{"formula": "Au8BaCaSr2", "sg": "C2/m, No. 12", "xc": "BEEF-vdW", "remark": "doubtful: it includes the strain energy of another functional's geometry", "excess enthalpy over a mechanical mixture of Immm BaSrAu4 and Immm CaSrAu4 [meV atom⁻¹]": 8.082}